Calculated properties

According to r2SCAN with HSE06 band edges, Bi on Al's site in mullite-type Bi2Al4O9 (site 4e at 0 0 0.26) (remark: further charges may be stable) has a number of unpaired spins in charge state +2 of 0.00, a number of unpaired spins in charge state 0 of 0.00, a number of unpaired spins in charge state -1 of 1 and a number of unpaired spins in charge state -2 of 0.00. At the r²SCAN level, Hf2Ni2Ir2ZnAl (space group No. 115) shows an electronic density of states at the Fermi level N(EF) of 0.46 per eV per atom. According to r²SCAN, scandium cobalt germanide (Sc2Co3Ge5) (space group No. 36) has a Co–Ge nearest-neighbor distance of 2.28 angstrom, a Sc–Co nearest-neighbor distance of 2.58 angstrom and a Sc–Ge nearest-neighbor distance of 2.76 angstrom. According to r²SCAN, calcium silver niobium oxide (CaAg3Nb11O30) (space group No. 146) has a ρ_calc of 5.71 g/cm³ and a cohesion energy of 6.36 eV atom⁻¹. At the HSE06 + SOC level, electrons in CuAu-ordered GaAlN2 shows a maximum PF/τ at 300 K with a Seebeck coefficient of at least 100 μV/K in magnitude of 2.2 ×10¹⁰ W/(m K² s), a maximum PF/τ at 600 K with a Seebeck coefficient of at least 100 μV/K in magnitude of 7.9 ×10¹⁰ W/(m K² s) and a maximum PF/τ at 900 K with a Seebeck coefficient of at least 100 μV/K in magnitude of 33 ×10¹⁰ W/(m K² s). According to r2SCAN+rVV10, intermetallic Au5Bi6 (space group No. 12) has a NN Au–Au separation of 2.78 angstrom and an Au–Bi nearest-neighbor distance of 2.87 angstrom. At the r²SCAN level, Mg3(BO3)(OH)2F (space group Pm) shows an electron effective mass along the b axis of 0.70 m0, an electron effective mass in a direction tilted 20 degrees from the a axis of 0.83 m0 and an electron effective mass me* at 20° from the (001) normal of 0.88 m0. According to r2SCAN with HSE06 band edges, Ta-site vanadium in strontium tantalum oxide (Sr4Ta2O9) (space group No. 176) (remark: further charges may be stable) has an E_ZPL (hole capture, initial charge -1) of 3.99 eV, a relaxation energy for hole capture in charge state -1 of 1.04 eV, an avg. phonon energy (h⁺ capture at q = -1) of 73 meV, a S (Huang–Rhys, lower bound) for h⁺ capture at q = -1 of 14.3, a classical NMP hole-capture barrier (initial charge state -1) of 2.08 eV and an emission peak energy for radiative hole capture in charge state -1 of 2.95 eV.